Calculated properties

Crystal, Symmetry, Functional, Result
orthorhombic YCrO₃ (yttrium chromite), "Pnma, no. 62", r2SCAN+U, largest altermagnetic splitting 0.11 eV; mean altermagnetic splitting 0.020 eV; lead of the best altermagnetic order over the best other 3.1 meV per magnetic atom
monoclinic NdCu₂O₄, "C2/c, no. 15", r²SCAN, largest altermagnetic splitting 0.14 eV; mean altermagnetic splitting 0.035 eV; lead of the best altermagnetic order over the best other 1.5 meV per magnetic atom
tetragonal GaV₂O₄, "I4₁/amd, no. 141", r2SCAN+U, largest altermagnetic splitting 0.31 eV; mean altermagnetic splitting 0.068 eV